{"formula": "yttrium tin germanide YSnGe", "sg": "Cmcm", "xc": "rev-vdW-DF2", "total spin moment [μB/formula unit]": 0.00}
{"formula": "intermetallic Sr2Ag", "sg": "I4/mmm", "xc": "vdW-DF-cx", "total spin moment [μB/formula unit]": 0.00}